SnIr2Ge (P21/c, No. 14)
functional: DFT-r2SCAN
DOS at EF with SOC: 0.39 per eV per atom

Ni2Ir4W5Mo (Cm, No. 8), -1.2% (001) biaxial strain
functional: DFT-PBEsol
D(E) averaged from about 0.4 eV below to about 0.4 eV above EF: 0.728 states/eV per atom
total energy per atom referenced to zero strain: 5.863 meV atom⁻¹
average in-plane stress (σxx + σyy)/2 (tensile > 0): -5.671 GPa

Ta6CaC3S6 (C2/m, No. 12)
functional: DFT-r2SCAN
bulk elastic modulus: 97 GPa

MoSc2B6 (P6/mmm, No. 191)
functional: DFT-r2SCAN
product of resistivity and electron mean free path along the least favourable axis: 24.5 ×10⁻¹⁶ Ω m²

Ni2B (I4/mcm)
functional: BEEF-vdW
a: 4.996 Å
lattice parameter c: 4.289 Å
experiment: a = 4.991, c = 4.247 Å (C16)

magnesium ditelluride (MgTe2) (Pnnm, No. 58), (201)-oriented surface
functional: DFT-r2SCAN
surface energy per unit area: 0.4 J/m^2

Ba5Sb2O2 (Ima2)
functional: r2SCAN+rVV10
net spin moment: 0.0 μB/atom

AlBiSr2O6 (P21/c, No. 14), Na substituting for Sr
functional: the study of a defect (r2SCAN, against HSE06's band edges)
dopant defect formation energy with EF at the centre of the gap: 1.63 eV